Calculated properties

## monoclinic Zr₃TiN (C2/m)
r2SCAN meta-GGA results
cell volume (Z = 4): 369.2 Å³

## orthorhombic RuCu (Cmmm)
PET-OMAD-S (machine-learned potential) results
unit cell volume (Z = 2): 51.07 Å³

## tetragonal Zr₂NbIn (P4/mmm)
r2SCAN meta-GGA results
unit cell volume: 85.32 Å³
number of atoms in the cell: 4

## SnSi7C8 (R3m)
r2SCAN meta-GGA results
conventional cell volume (hexagonal axes): 528.1 Å³
number of formula units Z: 3
volume per atom: 11.00 Å³

## monoclinic HfO₂
r2SCAN meta-GGA results
unit cell volume: 136.6 Å³
number of atoms in the cell: 12

## tetragonal SrMnBi₂ (P4/nmm)
PET-OMat-S (machine-learned potential) results
unit cell volume: 242.1 Å³
number of atoms in the cell: 8
volume per atom: 30.27 Å³

## Ti4AlCO2 (P63/mmc)
r2SCAN meta-GGA results
cell volume (16 atoms): 183.4 Å³

## rhombohedral B₂O₃ (R-3c)
rev-vdW-DF2 results
unit cell volume (hexagonal axes): 299.3 Å³
number of formula units Z: 6

## Sn3SiO8 (Cmmm)
DFT (PBE) results
cell volume V: 272.5 Å³
number of formula units Z: 2
volume per atom: 11.36 Å³

## monoclinic NaSmP₂S₆ (P2₁/c)
r2SCAN+rVV10 results
unit cell volume: 866.8 Å³
number of atoms in the cell: 40

## Mg2Zn2Se3Te (Pm)
DFT-LDA results
unit cell volume: 202.3 Å³
number of atoms in the cell: 8
volume per atom: 25.29 Å³

## hexagonal FrCsTe (P-62m)
r2SCAN+rVV10 results
unit-cell volume (9 atoms): 470.6 Å³

## monoclinic Ta₂Al₃ (C2/m)
r2SCAN meta-GGA results
unit cell volume: 164.1 Å³
number of formula units Z: 2
volume per atom: 16.41 Å³

## ZrNb3CrN5 (Imm2)
DFT (PBEsol) results
unit-cell volume: 207.6 Å³
number of formula units Z: 2
volume per atom: 10.38 Å³

## MnFe2TiO6 (R-3)
r2SCAN+U results
unit-cell volume (hexagonal axes): 631.8 Å³
number of formula units Z: 6
volume per atom: 10.53 Å³

## Ni₃In₂S₂ shandite
PET-OMat-S (machine-learned potential) results
unit cell volume (hexagonal axes): 344.6 Å³
number of atoms in the cell: 21